Calculated properties

Compound	Space group	Method	Result
SnGeSb4Te8	Pm, No. 6	rVV10	unit cell volume (14 atoms) 470.6 Å³
K2Os2O9	R-3, No. 148	r2SCAN meta-GGA	unit cell volume (hexagonal axes, 39 atoms) 661.8 Å³